Calculated properties

tetragonal LaFeRuGe2 in I-4m2 by r2SCAN meta-GGA => maximum magnetic moment on an individual atom 2.77 μ_B, μ_0M 0.00 T, absolute spin polarisation at the Fermi level 0.0 %, E(lowest non-FM order) − E(FM) -99.9 meV per magnetic atom
monoclinic V2WRuP4 in P21 by r2SCAN meta-GGA => maximum magnetic moment on an individual atom 1.04 μ_B, μ_0M 0.00 T, absolute spin polarisation at the Fermi level 0.0 %, E(lowest non-FM order) − E(FM) -6 meV per magnetic atom
tetragonal CaTi5Pd2 in P4/mmm by r2SCAN meta-GGA => maximum magnetic moment on an individual atom 1.11 μ_B, μ_0M 0.00 T, absolute spin polarisation at the Fermi level 0.0 %, E(lowest non-FM order) − E(FM) -50 meV per magnetic atom
Gd2RuH6 in Fm-3m by r2SCAN meta-GGA => maximum magnetic moment on an individual atom 7.15 μ_B, μ_0M 1.94 T, absolute spin polarisation at the Fermi level 31 %, E(lowest non-FM order) − E(FM) 37 meV per magnetic atom